Calculated properties

We ran DFT-r2SCAN on Mg2TaN3 (Cmc21) (remark: signs depend on the cell's orientation) and found that its second-order non-linear optical coefficient d33 is 8.37 pm/V, its second-order non-linear optical coefficient d32 is -3.59 pm/V and its second-order non-linear optical coefficient d31 is -2.81 pm/V.
We ran DFT-r2SCAN on BaCaMgBi2 (Cmc21) (remark: signs depend on the cell's orientation) and found that its second-order non-linear optical coefficient d33 is -59.2 pm/V, its second-order non-linear optical coefficient d31 is -17.8 pm/V and its second-order non-linear optical coefficient d32 is 6.10 pm/V.
We ran DFT-r2SCAN on Sc3AsO7 (C2221, no. 20) (remark: signs depend on the cell's orientation) and found that its second-order non-linear optical coefficient d14 is 0.04 pm/V.
We ran DFT-r2SCAN on AsOF3 (P1) (remark: signs depend on the cell's orientation) and found that its second-order non-linear optical coefficient d23 is -0.07 pm/V, its second-order non-linear optical coefficient d32 is -0.07 pm/V, its second-order non-linear optical coefficient d12 is -0.05 pm/V and its second-order non-linear optical coefficient d14 is 0.03 pm/V.
When Li2SeO4·H2O (P21) is calculated with DFT-r2SCAN (remark: signs depend on the cell's orientation), the second-order non-linear optical coefficient d22 is 1.02 pm/V, the second-order non-linear optical coefficient d16 is -0.30 pm/V, the second-order non-linear optical coefficient d23 is -0.25 pm/V and the second-order non-linear optical coefficient d14 is 0.06 pm/V.
We ran DFT-r2SCAN on TmAgTe2 (P-421m, no. 113) (remark: signs depend on the cell's orientation) and found that its second-order non-linear optical coefficient d14 is -3.26 pm/V.
When BaAg2GeSeS3 (P1) is calculated with DFT-r2SCAN (remark: signs depend on the cell's orientation), the second-order non-linear optical coefficient d32 is 1.84 pm/V, the second-order non-linear optical coefficient d33 is -1.72 pm/V, the second-order non-linear optical coefficient d14 is -0.43 pm/V and the second-order non-linear optical coefficient d16 is 0.38 pm/V.
We ran DFT-r2SCAN on Ba2Cu2TeSF2 (P4mm, no. 99) (remark: signs depend on the cell's orientation) and found that its second-order non-linear optical coefficient d31 is 4.04 pm/V and its second-order non-linear optical coefficient d33 is 1.36 pm/V.
When TiSnO4 (Cm, no. 8) is calculated with DFT-r2SCAN (remark: signs depend on the cell's orientation), the second-order non-linear optical coefficient d33 is -5.12 pm/V, the second-order non-linear optical coefficient d32 is -2.47 pm/V, the second-order non-linear optical coefficient d11 is 2.24 pm/V, the second-order non-linear optical coefficient d13 is -2.24 pm/V, the second-order non-linear optical coefficient d31 is -1.21 pm/V and the second-order non-linear optical coefficient d12 is 0.78 pm/V.
When ordered Mg0.5Cd0.5Se (Pmc21, no. 26) is calculated with DFT-r2SCAN (remark: signs depend on the cell's orientation), the second-order non-linear optical coefficient d33 is -11.8 pm/V, the second-order non-linear optical coefficient d32 is 5.91 pm/V and the second-order non-linear optical coefficient d31 is 5.42 pm/V.
We ran DFT-r2SCAN on chalcopyrite AgAlS2 (I-42d, no. 122) (remark: signs depend on the cell's orientation) and found that its second-order non-linear optical coefficient d14 is 3.51 pm/V.
When AgMg2InS4 (Cm, no. 8) is calculated with DFT-r2SCAN (remark: signs depend on the cell's orientation), the second-order non-linear optical coefficient d12 is 9.25 pm/V, the second-order non-linear optical coefficient d31 is -3.20 pm/V, the second-order non-linear optical coefficient d11 is 0.98 pm/V, the second-order non-linear optical coefficient d33 is -0.84 pm/V, the second-order non-linear optical coefficient d32 is 0.31 pm/V and the second-order non-linear optical coefficient d13 is -0.07 pm/V.
We ran DFT-r2SCAN on SrZnOTe (P63mc, no. 186) (remark: signs depend on the cell's orientation) and found that its second-order non-linear optical coefficient d33 is -7.03 pm/V and its second-order non-linear optical coefficient d31 is -2.16 pm/V.
We ran DFT-r2SCAN on PKU-5 (Al4B6O15) (remark: signs depend on the cell's orientation) and found that its second-order non-linear optical coefficient d33 is 1.20 pm/V, its second-order non-linear optical coefficient d31 is -0.74 pm/V, its second-order non-linear optical coefficient d11 is -0.52 pm/V and its second-order non-linear optical coefficient d22 is 0.01 pm/V.
When ordered Ga0.5Al0.5As0.5P0.5 (R3m, no. 160) is calculated with DFT-r2SCAN (remark: signs depend on the cell's orientation), the second-order non-linear optical coefficient d33 is -35.7 pm/V, the second-order non-linear optical coefficient d22 is 35.0 pm/V and the second-order non-linear optical coefficient d31 is 26.5 pm/V.
When LiC5H3O2N4·2H2O (P1, no. 1) is calculated with DFT-r2SCAN (remark: signs depend on the cell's orientation), the second-order non-linear optical coefficient d33 is -1.60 pm/V, the second-order non-linear optical coefficient d23 is 0.93 pm/V, the second-order non-linear optical coefficient d12 is 0.79 pm/V, the second-order non-linear optical coefficient d14 is -0.79 pm/V, the second-order non-linear optical coefficient d22 is -0.78 pm/V and the second-order non-linear optical coefficient d11 is 0.67 pm/V.